DFT results

Sr2PuRuO6 (P21/c)
functional: r²SCAN
net magnetization: 0.20 μB per atom

BeTe (F-43m), temperature: 300
functional: Boltzmann equation in the hybrid HSE06
orientationally averaged κph at T = 300 K from the BTE with HSE06 force constants: 87.10 W/(m·K)
HSE06-BTE phonon thermal conductivity at 300 K, minimised over all directions: 87.10 W/(m·K)
κph anisotropy ratio (max/min, 300 K, HSE06-BTE): 1.00
avg. phonon linewidth/frequency (300 K, BTE, HSE06): 0.18 %
relative coherence contribution to the lattice thermal conductivity at 300 K (BTE, HSE06): 0.24 %

Rh3PtGe4 (Pm)
functional: r²SCAN
elastic tensor component C46: -1.6 GPa

PuTl3 (Pm-3m)
functional: HSE03
calculated bandgap energy: 0.00 eV

YMg3Pt (P21/m)
functional: r²SCAN
shear modulus G: 22.8 GPa
E: 60.5 GPa
negative ratio of transverse to axial strain: 0.33
D_calc: 5.34 g/cm^3
bulk modulus: 58.0 GPa
elastic anisotropy index Aᵁ: 1.9

BiInSe3 (Cmc21)
functional: HSE06+SOC
intrinsic Seebeck coefficient at 600 K with DOS scattering: -858 μV/K
intrinsic Seebeck coefficient at 900 K with DOS scattering: -580 μV/K

Cs3BiU2S9 (P-3m1)
functional: r²SCAN+rVV10
CBM effective mass: 41.00 mₑ

Mg4Rh2In3 (C2/m)
functional: r²SCAN
intraband plasma frequency: 4.83 eV
rms Fermi velocity ⟨v_F²⟩^(1/2): 6.28 ×10⁵ m/s
ρ0λ product: 14.3 ×10⁻¹⁶ Ω m²
plasma frequency along the direction where it is lowest: 4.09 eV
ħω_p (max): 5.85 eV
best-axis ρλ: 10.4 ×10⁻¹⁶ Ω m²

palladium/InGaP2(110) interface
functional: r²SCAN with HSE06 band edges
remark: this method failed a lab check: a barrier's change between two contacts on one III–V crystal; this method failed a lab check: a barrier's change between two nitrides or other such compounds on Si or Ge
φBn: 0.95 eV
φBp: 0.78 eV

Ca2OSe (Pmmm)
functional: HSE06
calculated bandgap energy: 2.64 eV

ordered Ta0.75Nb0.25SbO (P1)
functional: PBEsol
heat of formation: -1.13 eV per atom

K2Ta2O3F6 (Pnma)
functional: HSE06
calculated bandgap energy: 5.62 eV

Ti6Ge2As (P-62m)
functional: r²SCAN
spectral position of the reflectivity minimum: 510 nm
reflectance at the dip: 40 %

Sr2Pd4InBi3 (P-4m2)
functional: r²SCAN+rVV10
electronic density of states at the Fermi level N(EF): 0.51 per eV per atom

KPbMnCl6 (C2/c)
functional: r²SCAN+U+rVV10 shifted to the HSE06 gap
zero-frequency electronic refractive index: 1.88
high-frequency dielectric constant: 3.52
589 nm refractive index: 1.77
long-wavelength Δn: 0.178
birefringence Δn at 589 nm: 0.136
optical absorption edge at 1 μm⁻¹ (direct transitions only): 1.82 eV

CrClBr2 (C2/m), isolated sheet, 1 layer thick
functional: rev-vdW-DF2
heat of formation: -1.05 eV per atom

full-Heusler ScPt2Sn
functional: r²SCAN
D_calc: 12.98 g/cm^3
signed distance to the hull of all other phases (positive above): 97 meV atom⁻¹
cohesion energy: 5.59 eV per atom
electronic DOS g(EF): 0.47 per eV per atom

ordered Sr1.5Ca0.5Li (P4/mmm), keeping the Sr3CaZn2 lattice
functional: PBEsol
resistivity ρ at 300 K: 27.9 μΩ-cm

Rb3Ho3ThTe8 (R-3m)
functional: r²SCAN+rVV10
effective mass of holes in the a–b plane: 0.45 mₑ
hole mass parallel to the c-axis: 6.8 mₑ

ErBi2O4Cl (P4/mmm), Mg on Er's site
functional: r²SCAN with HSE06 band edges
ZPL of the conduction-band-to-defect transition (initial charge state 0): 1.91 eV
relaxation energy for electron capture in charge state 0: 0.93 eV
average phonon energy for electron capture in charge state 0: 40 meV
lower bound on the HR factor for electron capture at charge 0: 23.2
classical barrier for nonradiative electron capture in the 0 charge state: 0.26 eV
luminescence band maximum for radiative capture of an electron by the defect with charge 0: 0.98 eV

C12H12N2Te2 (P-1), 3 GPa
functional: r²SCAN+D3(BJ)
remark: doubtful: the cell isn't fully relaxed
CBM effective mass: 0.86 mₑ

Fe6NiGa2 (Immm)
functional: r²SCAN+SOC
mL(Ni) with spins along the a direction: 0.054 μB
orbital magnetic moment of nickel with spins along the b axis: 0.054 μB

AgHgCdSiS4 (I-4)
functional: GAM
mean atomic volume: 25.9 A^3/atom

Sc3Rh2IrSn3 (P-62m)
functional: r²SCAN
⟨ε2^inter⟩ (800–2500 nm): 17

Ba2V3O8(OH) (P21/m)
functional: Meep, on r²SCAN+U with the gap of HSE06
193 nm extinction ratio as a wire-grid polarizer: 23.6 dB
WGP transmittance at 193 nm: 33 %

Au3NbTe4 (P-43m), temperature: 900, bands: hse06, carriers: electrons, doping: 19
functional: perturbation theory (r²SCAN)
ε∞ (AMSET input): 10.2

NiAgZnBi2 (P1)
functional: r²SCAN+rVV10
heat of formation: -0.02 eV per atom

C4H7I2NTe2 (Cc), +3.6% uniaxial strain along [001]
functional: HSE06
lattice constant a: 19.01 angstrom
unit-cell parameter b: 6.425 angstrom
lattice parameter c: 14.08 angstrom
D_calc: 3.066 g/cm^3
mean nearest-neighbour (NN) spacing: 1.478 angstrom
d_min(I–first shell): 2.776 angstrom

CoGaSn (F-43m)
functional: PBEsol
electronic DOS in a window of about ±0.2 eV centered on the Fermi energy: 0.667 states/eV per atom
mean magnitude of the group velocity on the Fermi surface: 6.037 10⁵ m/s
isotropic shear modulus μ (Hill approximation): 45.71 GPa
Young's modulus E in the Hill approximation: 121.8 GPa
c11: 183.1 GPa
c12: 89.79 GPa

HfSi3C4 (Amm2)
functional: PBEsol
Debye temperature derived from elastic moduli: 592.8 K
hole effective mass (harmonic mean over directions): 1.422 mₑ

ordered Sn0.5Si0.5HfO4 (C2/m)
functional: PET-OMat-S (machine-learned potential)
remark: without LO-TO splitting
highest Γ-point phonon frequency: 782 1/cm

a-Si0.4N0.4O0.2, F_{O} defect
functional: HSE06
remark: this method missed its lab check in oxides; a learned potential made the glass; only 3 of 6 sites gave a value
standard deviation of the site distribution of vertical levels for the 0 to -1 transition, referenced to the valence band top: 0.38 eV